Calculated properties

FeOF (Pnma) by r2SCAN+U => average self-force constant of Fe 285 N/m, average self-force constant of O 235 N/m, average self-force constant of F 108 N/m
Sr2ZnP2 (Cmc21, #36) by r2SCAN+rVV10 shifted to the HSE06 gap => refractive index along the a axis at 589 nm 3.31, b-axis refractive index at 589 nm 3.32, refractive index at 589 nm for light polarized along c 3.38